| crystal | space group | case | method | remark | result |
|---|---|---|---|---|---|
| Sr4CaF10 | I4/m, No. 87 | T = 300 K | r2SCAN meta-GGA | - | lattice thermal conductivity 5.0 W/(m K); isotopically pure lattice thermal conductivity 5.0 W/(m K); lattice thermal conductivity in 100 nm grains 3.7 W/(m K); lattice thermal diffusivity 2.1 mm²/s; isochoric heat capacity 2.39 MJ/(m³ K); heat capacity weighted anharmonic linewidth percent of frequency 2.7 |
| Cd2SnGeAs4 | I-4, No. 82 | T = 300 K | r²SCAN+rVV10 | - | lattice thermal conductivity (a) 7.0 W/(m K); lattice thermal conductivity (b) 7.0 W/(m K); lattice thermal conductivity (c) 6.7 W/(m K) |
| BYNO (Ba2YNbO6) | I4/m, No. 87 | T = 300 K | r2SCAN meta-GGA | - | lattice thermal conductivity (a) 1.8 W/(m K); lattice thermal conductivity (b) 1.8 W/(m K); lattice thermal conductivity (c) 1.9 W/(m K) |
| La2ReO5 | I4/m | at 600 K | r2SCAN meta-GGA | - | lattice thermal conductivity (a) 3.2 W/(m K); lattice thermal conductivity (b) 3.2 W/(m K); lattice thermal conductivity (c) 3.2 W/(m K) |
| Ni2CrTi3(PO4)6 | R3, No. 146 | T = 300 K | r²SCAN+U | - | lattice thermal conductivity (a) 3.4 W/(m K); lattice thermal conductivity (b) 3.4 W/(m K); lattice thermal conductivity (c) 3.1 W/(m K) |
| Cs2NaMnF6 | I4/mmm | at 300 K | r²SCAN+U | - | lattice thermal conductivity 1.5 W/(m K); isotopically pure lattice thermal conductivity 1.5 W/(m K); lattice thermal conductivity in 100 nm grains 1.2 W/(m K); lattice thermal diffusivity 0.69 mm²/s; isochoric heat capacity 2.24 MJ/(m³ K); heat capacity weighted anharmonic linewidth percent of frequency 5.7 |
| Ba3YRhO6 | R-3c, No. 167 | T = 600 K | r2SCAN meta-GGA | - | lattice thermal conductivity 3.1 W/(m K); isotopically pure lattice thermal conductivity 3.1 W/(m K); lattice thermal conductivity in 100 nm grains 2.5 W/(m K); lattice thermal diffusivity 1.2 mm²/s; isochoric heat capacity 2.46 MJ/(m³ K); heat capacity weighted anharmonic linewidth percent of frequency 3.7 |
| BiScSe3 | P21/m | at 300 K | r²SCAN+rVV10 | - | lattice thermal conductivity (a) 1.5 W/(m K); lattice thermal conductivity (b) 2.9 W/(m K); lattice thermal conductivity (c) 1.4 W/(m K) |
| In3AlP4 | P-43m | at 300 K | r2SCAN meta-GGA | - | lattice thermal conductivity 38 W/(m K); isotopically pure lattice thermal conductivity 38 W/(m K); lattice thermal conductivity in 100 nm grains 8.9 W/(m K); lattice thermal diffusivity 25 mm²/s; isochoric heat capacity 1.51 MJ/(m³ K); heat capacity weighted anharmonic linewidth percent of frequency 0.53 |
| AuAlTe | C2/m, No. 12 | T = 300 K | r²SCAN+rVV10 | metallic, and in good metals electrons carry most of the heat; the lattice part leaves out scattering by electrons, so may be too high | lattice thermal conductivity (a) 5.5 W/(m K); lattice thermal conductivity (b) 6.3 W/(m K); lattice thermal conductivity (c) 2.7 W/(m K) |
| FeSO3 | R-3 | at 300 K | r²SCAN+U | - | lattice thermal conductivity (a) 2.1 W/(m K); lattice thermal conductivity (b) 2.1 W/(m K); lattice thermal conductivity (c) 2.5 W/(m K) |
| lead-tin yellow type I (Pb2SnO4) | P4_2/mbc, No. 135 | T = 300 K | r2SCAN meta-GGA | - | lattice thermal conductivity (a) 2.6 W/(m K); lattice thermal conductivity (b) 2.6 W/(m K); lattice thermal conductivity (c) 4.7 W/(m K) |